LDA gives HfPtSe3Te [P3m1, No. 156] a density of states within about 0.2 eV of the Fermi energy of 0.207 states/eV per atom.